tetragonal ordered Zr0.25Ti0.75Ni3 [P4/mmm] | r2SCAN | energy above the ground-state hull 31 meV/atom | cohesive energy E_c 5.15 eV atom⁻¹ | DOS at E_F 0.19 per eV per atom | bare electronic specific heat coefficient γ 1.80 mJ/(mol K²) | D_calc 8.29 g/cc